Computed values

When GaInCu₂Te₄ (I-42m) is calculated with r²SCAN+rVV10, the nearest neighbours (Cu–Te) is 2.56 Å, the nearest neighbours (Ga–Te) is 2.64 Å and the nearest neighbours (In–Te) is 2.81 Å.
We ran DFT (r2SCAN) on CaB₄O₆F₂ (P-1) and found that its electron Frohlich coupling is 3.00, its electron polaron binding is 230 meV, its electron polaron mass is 1.2 m_e, its hole Frohlich coupling is 16.2 and its mean longitudinal polar phonon is 74 meV.
We ran r²SCAN + SOC on AgK₃Rb₂Br₆ (C2/m) and found that its valence spin splitting is 0.00 meV, its valence spin splitting coefficient α is 0.00 eV Å, its conduction spin splitting is 0.00 meV and its conduction spin splitting coefficient α is 0.00 eV Å.
When Na₃VF₆ (sodium hexafluorovanadate(III)) (P2₁/c) is calculated with r²SCAN+U shifted to the HSE06 gap, the refractive index at long wavelengths is 1.41, the electronic permittivity is 2.00, the refractive index at 589 nm is 1.42, the birefringence at long wavelengths is 0.008, the birefringence at 589 nm is 0.008 and the Abbe number is 77.
We ran DFT (r2SCAN) on Ag2ZnSiS4 (Pc) (remark: signs depend on the cell's orientation) and found that its piezoelectric strain coefficient (d11) is -5.8 pC/N, its piezoelectric strain coefficient (d12) is 3.5 pC/N, its piezoelectric strain coefficient (d13) is 3.3 pC/N, its piezoelectric strain coefficient (d15) is -0.2 pC/N, its piezoelectric strain coefficient (d24) is -0.2 pC/N and its piezoelectric strain coefficient (d26) is 9.8 pC/N.
When Tm5Pt3 (P63/mcm) is calculated with DFT (r2SCAN), the volume is 23 Å³ per atom.
When In₂MgSc₃ (C2/m) is calculated with DFT (r2SCAN), the work of adhesion to Al(001) by r2SCAN is 1.96 J/m², the energy of the interface with Al(001) by r2SCAN is 0.26 J/m² and the wetting ratio with Al(001) by r2SCAN is 0.912.
We ran DD-r²SCANH on Bi₂O₂S (bismuth oxysulfide) (P-3m1) (-2% biaxial strain in the (0001) plane) and found that its calculated smallest direct gap is 2.940 eV.
We ran DFT (r2SCAN) on the (100) facet of ordered In₀.₈Al₀.₂As (I-4) (14.2 Å film) and found that its mean distance to the nearest neighbour is 2.587 Å, its distance between the film's outermost nuclei is 13.04 Å and its shortest distance between two atoms is 2.470 Å.
We ran r²SCAN+rVV10 with HSE06 band edges on Al_Ge in InLaGeS₄ (P2₁) and found that its transition level above valence band (0/-1) is 0.61 eV and its transition level below conduction band (0/-1) is 1.56 eV.
We ran r²SCAN+rVV10 on Y₂C (diyttrium carbide) (P-3m1) and found that its interband ε2 (0.5 eV) is 27, its interband ε2 (0.75 eV) is 19, its interband ε2 (1 eV) is 11, its interband ε2 (1.25 eV) is 11, its interband ε2 (1.5 eV) is 11 and its interband ε2 (2 eV) is 6.5.
We ran hybrid DFT (HSE06) on K₄HClBr₂ (P2/m) (+1.5% biaxial strain in the (001) plane) and found that its calculated band gap is 4.8 eV.
When Zn₆LaSr₂ (P6/mmm) is calculated with DFT (r2SCAN), the interband ε2 (3 eV) is 3.5 and the interband ε2 (5 eV) is 5.5.
When TiMgBiO₅ (P2₁/c) is calculated with DFT (r2SCAN), the states at the Fermi level per eV per atom of its element (Bi 6s) is 0.30, the states at the Fermi level per eV per atom of its element (Bi 6p) is 0.027, the states at the Fermi level per eV per atom of its element (Ti 3d) is 0.14 and the states at the Fermi level per eV per atom of its element (O 2p) is 0.16.
When NiLuGe (Pnma) is calculated with DFT (r2SCAN), the elastic constant (C44) is 85.4 GPa, the elastic constant (C55) is 72.5 GPa and the elastic constant (C66) is 61.9 GPa.
We ran r²SCAN+rVV10 on Au₃ZnO₄ (R-3m) and found that its density is 8.51 g/cm³, its energy above competing phases is 179 meV/atom and its cohesive energy is 3.45 eV/atom.
When SrMgF₄ (strontium magnesium fluoride) (I4₁/a) is calculated with HISS, the mean electron effective mass is 0.54 electron masses.
When HfNI (P4/nmm) (on the lattice of ThNI) is calculated with MACE-MPA-0+D3(BJ) (machine-learned potential), the lowest optical phonon at the zone centre (negative if imaginary) is -68.04 cm⁻¹.
When ZrCa₂Na₃O₆ (C2/m) is calculated with DFT (r2SCAN), the states at the Fermi level is 0.54 per eV per atom.
We ran r²SCAN+D3(BJ) on Ga₇InSe₇S (P3m1) (+3% biaxial strain in the (0001) plane) and found that its mean electron effective mass is 0.13 electron masses.
When NiGeS (Pca2₁) is calculated with DFT (r2SCAN), the hole mass (along b) is 0.31 m_e, the hole mass (along c) is 0.78 m_e and the hole mass (along a) is 0.99 m_e.
When NiAl₂O₄ (nickel aluminum oxide) (Imma) is calculated with r²SCAN+U, the bulk over shear modulus is 2.51, the longitudinal sound speed is 8.47 km/s, the transverse sound speed is 4.32 km/s, the mean sound speed is 4.84 km/s, the Debye temperature is 682 K and the minimum lattice thermal conductivity is 2.1 W/(m K).
We ran DFT (r2SCAN) on Ni₃Sc (R-3m) and found that its states at the Fermi level is 0.81 per eV per atom.
We ran DFT (r2SCAN) on SnCuRh₂ (P4/mmm) and found that its colour CIELAB (L*) is 77, its colour CIELAB (a*) is 1, its colour CIELAB (b*) is 0.00 and its colour CIELAB (C*) is 1.